We ran PET-OMat-S+D3(BJ) (machine-learned potential) on KGaTe2 (potassium gallium telluride) [I-42d] and found that its volume of the conventional unit cell is 559.0 Å³ and its number of atoms in the cell is 16. When NaScTi6N8 (sodium scandium titanium nitride) [Fm-3m] is calculated with r2SCAN, the volume of the conventional unit cell is 626.6 Å³ and the number of formula units Z is 4. We ran SevenNet-0 (machine-learned potential) on Sn2Pb3Si3 (tin lead silicide) [R3m] and found that its unit cell volume (hexagonal axes) is 690.8 Å³ and its number of atoms in the cell is 24. When SrAs2S6 [P-31m] is calculated with PBEsol, the cell volume V (9 atoms) is 208.2 Å³. When the Co-Rh-Pt-Al compound Co3RhPt2Al8 [Cm] is calculated with HSE06, the cell volume (Z = 2) is 381.9 Å³. When φ-AgIn2 [I4/mcm] is calculated with AM05, the cell volume is 261.3 Å³ and the number of formula units Z is 4. When Ni3Al (trinickel aluminide) [Fm-3m] is calculated with SCAN, the cell volume V (16 atoms) is 173.8 Å³. We ran r2SCAN on the Ni-Rh-Ir compound NiRh3Ir12 [P4/mmm] and found that its cell volume (Z = 1) is 223.0 Å³. When WZ indium(III) phosphide is calculated with PBEsol, the unit cell volume is 101.2 Å³, the number of formula units Z is 2 and the volume per atom is 25.31 Å³. We ran MACE-MPA-0+D3(BJ) (machine-learned potential) on GaIn3O6 (gallium indium oxide) [R3] and found that its cell volume V (hexagonal axes) is 363.4 Å³ and its number of atoms in the cell is 30. We ran HSE06 on the Ti-Cr compound Ti2Cr [Cmcm] and found that its cell volume (Z = 4) is 180.8 Å³. We ran PET-MAD-S 1.6 (machine-learned potential) on ZrTiSi4 (zirconium titanium silicide) [C2/m] and found that its unit cell volume is 371.7 Å³ and its number of formula units Z is 4. We ran PBEsol on the Sc-Ag-Zn compound Sc2AgZn [Cmcm] and found that its cell volume V (Z = 4) is 299.9 Å³ and its volume per atom is 18.74 Å³. We ran r²SCAN+rVV10 on Rb3PaPu2Te6 (rubidium protactinium plutonium telluride) [C2/m] and found that its unit cell volume (24 atoms) is 929.3 Å³. When the Ta-Ru-Ni-Al compound Ta4Ru2NiAl9 [P4mm] is calculated with r2SCAN, the unit cell volume (Z = 1) is 241.9 Å³ and the volume per atom is 15.12 Å³. When BaCrO4 (barium chromate(VI)) [I41/amd] is calculated with PBEsol, the volume of the conventional unit cell (Z = 4) is 419.6 Å³ and the volume per atom is 17.48 Å³.